DFT results

According to r2SCAN+rVV10, Y<sub>2</sub>BiO<sub>2</sub>(101) [I4/mmm] grown on Dy<sub>2</sub>O<sub>3</sub>(110) [Ia-3] has a shortest film–substrate distance of 2.12 Å and an interface dipole Δ of 0.124 eV. At the HSE level, Sn substituting for In in Hf6PdIn2 in P-62m (1 in 6) shows an electronic density of states near the Fermi level (within about 0.4 eV) of 0.619 states/eV per atom. At the r2SCAN+U level, szomolnokite (FeSO<sub>4</sub>·H<sub>2</sub>O) (at 300 K) shows a median velocity of the phonons responsible for heat conduction of 2.7 km s⁻¹. According to r²SCAN, YMgRhSi<sub>2</sub> in C2/m, #12 has a ΔE<sub>f</sub> of -0.74 eV atom⁻¹. At the r2SCAN+rVV10 with HSE06 band edges level, TmTl(110) [Pm-3m]/Gd<sub>2</sub>Ti<sub>2</sub>O<sub>7</sub>(110) [Fd-3m] (remark: this method failed a lab check: a barrier's change between two metals on one substrate; 4f levels left out) shows an electron injection barrier of 0.475 eV and a hole injection barrier of 4.02 eV. At the PET-OMat-S (machine-learned potential) level, Cr<sub>2</sub>CuRuNi<sub>2</sub>Ga<sub>2</sub> in C222, #21 (remark: not the ground state) shows a min. optical phonon freq. at Γ (imag. as negative) of 72.18 1/cm. At the r²SCAN level, Cs<sub>4</sub>Zn<sub>3</sub>F<sub>10</sub> in Cmce, #64 shows a mean atoms-in-molecules (AIM) basin volume for Cs of 33.7 Å^3, a mean atoms-in-molecules (AIM) basin volume for Zn of 8.6 Å^3 and a mean atoms-in-molecules (AIM) basin volume for F of 14.8 Å^3. According to r2SCAN+rVV10, BaBi2F12 in P-1 has a 11 component of the elastic stiffness tensor in Voigt notation of 52.9 GPa, a 12 component of the elastic stiffness tensor in Voigt notation of 16.7 GPa, a 13 component of the elastic stiffness tensor in Voigt notation of 18.4 GPa, a 22 component of the elastic stiffness tensor in Voigt notation of 53.0 GPa, a 23 component of the elastic stiffness tensor in Voigt notation of 19.7 GPa and a 33 component of the elastic stiffness tensor in Voigt notation of 47.9 GPa.